calcite (calcium carbonate), Si_{C}, substitution level 1/8 / HSE / calculated maximum gap around the Fermi energy: 6.288 eV / calculated HOMO-LUMO energy gap ΔE_HL: 6.288 eV
NiSe2O5 (nickel diselenite) [C2/c, monoclinic], Ga_{Ni}, substitution level 1/4 / HSE / calculated maximum gap around the Fermi energy: 3.127 eV / calculated HOMO-LUMO energy gap ΔE_HL: 0.710 eV / total magnetization of the cell: 1 Bohr magnetons / largest single-site spin moment (m_max): 1.777 Bohr magnetons
CsNaHgTe2 [I-4m2, tetragonal], neutral Vac_{Hg}, simulation box of 45 atoms / HSE / calculated maximum gap around the Fermi energy: 1.129 eV
Ge4SeTe3 [Cm, monoclinic] / GW (G0W0@PBEsol) / calculated maximum gap around the Fermi energy: 0.445 eV / calculated HOMO-LUMO energy gap ΔE_HL: 0.445 eV
Cd2Zn3S2Se3 [Cm, monoclinic], neutral Vac_{Zn} (next to 3 S and 1 Se), simulation box of 30 atoms / HSE (remark: doubtful: the moment doesn't fit the electron count, so bands are partly filled on this k-mesh) / calculated maximum gap around the Fermi energy: 1.855 eV / calculated HOMO-LUMO energy gap ΔE_HL: 0.000 eV / total magnetization of the cell: 1 Bohr magnetons / largest single-site spin moment (m_max): 0.270 Bohr magnetons
Nd2Pt2O7 [Fd-3m, cubic] / HSE / calculated maximum gap around the Fermi energy: 2.702 eV / calculated HOMO-LUMO energy gap ΔE_HL: 2.702 eV / largest single-site spin moment (m_max): 2.827 Bohr magnetons
MgZn7S4Se4 [P1, triclinic], Cu_{Zn} (site 2 of 7), substitution level 1/14 / HSE / calculated maximum gap around the Fermi energy: 1.884 eV / calculated HOMO-LUMO energy gap ΔE_HL: 0.000 eV / largest single-site spin moment (m_max): 0.300 Bohr magnetons
AuAlS2 [P42/m, tetragonal], neutral Vac_{S}, simulation box of 32 atoms / HSE / calculated maximum gap around the Fermi energy: 3.691 eV / calculated HOMO-LUMO energy gap ΔE_HL: 3.691 eV
RbAgF2 [R-3m, rhombohedral], neutral Rb_{Ag}, simulation box of 28 atoms / HISS / calculated maximum gap around the Fermi energy: 5.082 eV / calculated HOMO-LUMO energy gap ΔE_HL: 5.082 eV
Mg3BN3 (magnesium boron nitride) [P63/mmc, hexagonal], W_{Mg} (3-fold site), substitution level 1/24 / HSE (remark: doubtful: the moment doesn't fit the electron count, so bands are partly filled on this k-mesh) / calculated maximum gap around the Fermi energy: 1.466 eV / calculated HOMO-LUMO energy gap ΔE_HL: 0.000 eV / total magnetization of the cell: 1 Bohr magnetons / largest single-site spin moment (m_max): 0.691 Bohr magnetons
NiAs-type magnesium telluride, Ta_{Mg}, substitution level 1/36 / GW (G0W0@r²SCAN) / calculated maximum gap around the Fermi energy: 0.860 eV / calculated HOMO-LUMO energy gap ΔE_HL: 0.354 eV; vs measured: undoped MgTe (phase not stated): band gap = 3.5 eV (approximate value)
ZnInAlTe4 [I-4, tetragonal], Ge_{Al}, substitution level 1/5 / HSE / calculated maximum gap around the Fermi energy: 0.942 eV / calculated HOMO-LUMO energy gap ΔE_HL: 0.580 eV / total magnetization of the cell: 1 Bohr magnetons / largest single-site spin moment (m_max): 0.118 Bohr magnetons
BeCd3S4 [I-42m] / TM / calculated maximum gap around the Fermi energy: 1.785 eV / calculated HOMO-LUMO energy gap ΔE_HL: 1.785 eV
La3ScO6 [Amm2, orthorhombic], neutral Vac_{La} (site 2 of 2), simulation box of 30 atoms / HSE / calculated maximum gap around the Fermi energy: 2.951 eV / calculated HOMO-LUMO energy gap ΔE_HL: 0.168 eV / largest single-site spin moment (m_max): 0.695 Bohr magnetons
ZrVI6 [P-31m, trigonal], neutral Va_{I}, simulation box of 24 atoms / B1WC (remark: not the ground state; doubtful) / calculated maximum gap around the Fermi energy: 0.842 eV
ZnGa2O4 (zinc gallate) [I41/amd, tetragonal] / HSE / calculated maximum gap around the Fermi energy: 4.354 eV / calculated HOMO-LUMO energy gap ΔE_HL: 4.354 eV